First-principles data

According to vdW-DF-cx, intermetallic Hf2Mn2Zn (Immm) has a volume of the unit cell of 155.6 Å³ and a number of atoms in the cell of 10. At the r²SCAN level, the hafnium nickel gold phosphide Hf4NiAuP2 (Pm) shows a cell volume V (8 atoms) of 137.7 Å³. At the GGA-PBEsol level, intermetallic Mo4Ru5Al (P4/mmm) shows a unit cell volume (10 atoms) of 141.2 Å³. At the r²SCAN level, the nickel platinum arsenide Ni5Pt6As (Immm) shows a unit cell volume (24 atoms) of 324.0 Å³. At the r²SCAN level, intermetallic CaZn2In (Pmma) shows a cell volume (Z = 2) of 166.8 Å³. According to r²SCAN, the strontium aluminum phosphide SrAl2P2 (P6_3/mmc) has a conventional cell volume of 228.0 Å³ and a number of atoms in the cell of 10. At the r2SCANh level, Ag2HgGeTe3S (P1) shows a unit cell volume (Z = 1) of 237.1 Å³. According to r²SCAN, CaCuZn4 (Pmma) has a volume of the unit cell of 203.8 Å³ and a number of formula units Z of 2.